Y3FeAl3Ge2 (P-62m) by r²SCAN => volume of the conventional unit cell 175.5 Å³, number of atoms in the cell 9
Mg<sub>2</sub>PH (No. 166) by PET-MAD-S 1.6+D3(BJ) (machine-learned potential) => volume of the conventional unit cell (hexagonal axes) 241.3 Å³, number of formula units Z 3
YbRuS3 (Pnma) by SevenNet-0 (machine-learned potential) (remark: doubtful: it relaxed to a cell whose proportions differ from the given one's by over 8%) => volume of the conventional unit cell (20 atoms) 345.3 Å³
Hg<sub>3</sub>Mg<sub>2</sub>Se<sub>4</sub>Te (No. 44) by GGA-PBEsol => volume of the conventional unit cell 581.1 Å³, number of atoms in the cell 20, volume per atom 29.05 Å³
Cu by GGA-PBE => volume of the conventional unit cell (4 atoms) 48.28 Å³
NpMnCa<sub>2</sub>O<sub>6</sub> (No. 148) by r²SCAN+U => volume of the conventional unit cell (hexagonal axes, Z = 3) 397.5 Å³
InP by PBE+D3(BJ) => volume of the conventional unit cell (8 atoms) 205.9 Å³
PtMo12S24 (P3m1) by HSE06+D3 => volume of the conventional unit cell 620.5 Å³, number of formula units Z 1